DFT results

HSE06 predicts that Li₂ZrBr₆ (Fddd) has a theoretical direct gap E_g^dir of 3.91 eV. HSE06 gives MgB₂C₂ (Pnnm) a theoretical direct gap E_g^dir of 2.60 eV, a volumetric mass density of 2.53 g/cm3 and an energy relative to competing phases of 7 meV atom⁻¹. HSE06 predicts that Cs₂Ra₂Pt₃ (I2₁3) has a theoretical direct gap E_g^dir of 1.42 eV. r2SCAN+rVV10 predicts that BaIn₂SnS₆ (P1) has a theoretical direct gap E_g^dir of 2.29 eV. HSE06 gives Hg(IO3)2 (P-3) a theoretical direct gap E_g^dir of 3.77 eV. HSE06 gives Aurivillius-phase BaBi₂Ta₂O₉ (I4/mmm) a theoretical direct gap E_g^dir of 3.77 eV, a volumetric mass density of 9.20 g/cm3 and an energy relative to competing phases of 36 meV atom⁻¹. HSE06 predicts that K₂PbCl₆ (Fm3̄m) has a theoretical direct gap E_g^dir of 2.22 eV. HSE06 gives K₂Ga₂As₂O₇ (P3̄1c) a theoretical direct gap E_g^dir of 5.37 eV.